## Y₃Cu₄Ga₂ [C2/m, #12]
DFT-r2SCAN results
unit cell volume: 337.3 Å³
number of atoms in the cell: 18
volume per atom: 18.74 Å³

## AlB₂ [P6/mmm, #191]
PET-MAD-S 1.6 (machine-learned potential) results
unit cell volume (Z = 1): 25.10 Å³
volume per atom: 8.365 Å³